DFT results

r2SCAN with spin–orbit coupling run on monoclinic Ag₄CdSi₂S₇ [Cc] finished: intrinsic electrical conductivity divided by the relaxation time at 900 K = 0.00018 ×10¹⁸ per Ω m s
evGW0@r2SCAN run on monoclinic CdAl₄Se₇ [C2/c] finished: computed band gap E_g = 2.30 eV
HSE06 run on AuAsO4 [C2/c], W on As's site finished: ε(+1/0) − E_v = 2.50 eV, E_c − ε(+1/0) = 1.22 eV
r2SCAN+rVV10 run on trigonal PbEu₃I₈ [P3m1] finished: net magnetic moment μ = 1.75 μB per atom
PBEsol run on cubic perovskite CsMgCl₃ [Pm3̄m] finished: ε_∞ (isotropic average) = 3.108, directionally averaged long-wavelength refractive index = 1.763, refractive index difference n_e − n_o = 0.000
r2SCAN+U+rVV10 shifted to the HSE06 gap run on KSrMnCl5 [C2/c] finished: static refractive index n(0) = 1.61, high-frequency dielectric constant = 2.58, refractive index at 589 nm = 1.63, long-wavelength birefringence = 0.016, Δn(589 nm) = 0.017, constringence = 45
r2SCAN+D3(BJ) run on Al6Si5 [R-3c], on the lattice of Al6Ge5 finished: CBM effective mass = 0.27 mₑ
r2SCAN+rVV10 run on triclinic TiGeNbTe₄ [P1̄] finished: maximum on-site magnetic moment = 0.35 μ_B, saturation magnetisation μ_0M_s = 0.00 T, absolute DOS spin polarization at E_F = 0.00 %, magnetic energy difference ΔE = E_other − E_FM (lowest-energy other order) = -8 meV per magnetic atom
r2SCAN+U run on Na2Li3FeO4 [Pnnm] finished: m*_h,b = 3.0 mₑ, hole effective mass along the c axis = 4.3 mₑ, m*_h,a = 47 mₑ
r2SCAN run on SrPdPtAl5 [Imm2] finished: ρλ product along the least favorable axis = 20.2 ×10⁻¹⁶ Ω m²
r2SCAN run on tetragonal ZrGeTe [P4/nmm], neutral Te vacancy (V_Te), Te-rich finished: formation enthalpy = 3.23 eV
r2SCAN+U run on monoclinic Ba₃FeNb₂O₉ [C2/m] finished: density of states effective mass for electrons = 1.0 mₑ, effective density of states for electrons at T = 300 K = 2.5e+19 per cm³, ΔE to next CB (same spin) = 0.09 eV, hole mass = 7.1 mₑ, density of states effective mass of holes = 9.8 mₑ, effective density of states in the valence band at 300 K = 7.8e+20 per cm³
r2SCAN run on tetragonal Y₂CuAu₃Al₄ [P4̄m2] finished: modulus of elasticity in shear = 37.8 GPa, E = 102 GPa, Poisson's ratio = 0.35, theoretical density = 8.25 g/cm^3, bulk modulus under hydrostatic loading = 111 GPa, universal anisotropy = 0.21
PBEsol run on tetragonal La₃O₄At [P4/mmm] finished: strong-absorption edge at α = 10 × 10⁴ cm⁻¹ = 3.849 eV, reflectance at 589 nm = 17.98 %, refractive index at 589 nm = 2.472, Im(ñ) at 589 nm = 0.000, refractive index at 193 nm = 1.957, Im(ñ) at 193 nm = 1.399
r2SCAN run on monoclinic Y₅TeS₄ [C2/m] finished: visible light transmittance of a 10 nm film = 69 %, hyperbolic bandwidth = 0.00 eV, mean ε2 over 800–2500 nm (interband only, no Drude term) = 25
r2SCAN+U run on Ba3CaMo2O9 [C2], at 600 K finished: frequency below which phonons contribute 50% of κ_L = 59 cm^-1, frequency below which phonons contribute 90% of κ_L = 297 cm^-1
r2SCAN+rVV10 run on triclinic C₁₆H₁₄N₂O₃ [P1̄] finished: NN H–N separation = 1.01 Å, NN C–H separation = 1.08 Å, NN C–O separation = 1.23 Å, NN C–N separation = 1.29 Å, closest C–C contact distance = 1.38 Å
r2SCAN with HSE06 band edges run on KTP-type KSnO(PO₄), Sn on the K site (Sn_K), site 4a at 0.13 0.78 0.26 (remark: further charges may be stable) finished: emission FWHM at 300 K for electron capture in charge state +2 = 0.74 eV
r2SCAN run on orthorhombic Ti₆Ga₄N [C222₁] finished: average volume per atom = 14.6 Å3/atom
r2SCAN+rVV10 run on triclinic C₈H₁₁N₃O₃S [P1̄] finished: energy separation between the two highest valence bands = 0.00 eV
HSE06 run on monoclinic C₁₀H₁₄Cl₄N₄Zn [C2/c] finished: computed direct band gap = 4.10 eV, computed band gap in the presence of spin-orbit coupling = 4.00 eV
r2SCAN run on beta-Zn₃As₂O₆, at 300 K finished: lattice thermal conductivity = 1.7 W/(m K), lattice thermal conductivity κ_pure of isotopically pure material = 1.7 W/(m K), κ_ph with boundary scattering for 100 nm grains = 1.3 W/(m K), phonon thermal diffusivity D_ph = 0.81 mm²/s, C_V per unit volume = 2.09 MJ/(m³ K), C_v-weighted anharmonic phonon linewidth as % of frequency = 3.0
r2SCAN run on Nb5GaGe2 [I4/mcm] finished: CIELAB lightness = 76, CIELAB a* = 1, CIELAB yellow-blue coordinate b* = 1, metric chroma C*_ab = 2
r2SCAN with spin–orbit coupling run on CoSnAs [Pmn21] finished: m_orb(Co) for M ∥ a = 0.028 μ_B
r2SCAN run on tetragonal Ru₂CrGa [P4/mmm] finished: C11 = 380 GPa, C12 = 165 GPa, C13 = 168 GPa, C33 = 380 GPa, C44 = 154 GPa, C66 = 156 GPa
r2SCAN+rVV10 with HSE06 band edges run on tetragonal K₂Mg₂AsP [P4mm], Al-on-Mg substitution (Al_Mg), in the growth that favours it most finished: formation energy at the VBM for charge state +1 = -1.10 eV, formation energy at the VBM for charge state 0 = 1.14 eV
r2SCAN+rVV10 run on cubic Fr₂KAmCl₆ [Fm3̄m] finished: heat of formation = -2.37 eV per atom
r2SCAN+rVV10 run on BaZnMnSe3 [Cmcm], at 300 K finished: frequency below which phonons contribute 50% of κ_L = 49 cm^-1, frequency below which phonons contribute 90% of κ_L = 115 cm^-1
HSE06 run on orthorhombic MnCoNi₁₄ [Amm2], -3.6% uniaxial strain along [010], other dimensions held finished: density of states N(E) averaged over approximately E_F ± 0.4 eV = 0.288 states/eV per atom, spin polarization near E_F = -25.93 %, maximum atom-resolved spin moment = 3.772 μ_B
r2SCAN+rVV10 run on monoclinic ZrTeSe₂ [P2₁/m] finished: wavelength of the reflectance dip = 460 nm, reflectance R(λ_dip) = 37 %
r2SCAN+rVV10 run on monoclinic Hg₂GaCl [P2₁/m] finished: electron occupation of the 5d subshell per mercury atom = 10, Hg 5d-band center vs. E_F (occupied states) = -7.23 eV, electron occupation of the 4s subshell per gallium atom = 1.9, Ga 4s-band center vs. E_F (occupied states) = -4.65 eV, electron occupation of the 4p subshell per gallium atom = 1.2, electron occupation of the 3p subshell per chlorine atom = 5.4
HSE06 run on cubic Ba₃SnS₄ [Pm3̄m] finished: computed band gap E_g = 1.40 eV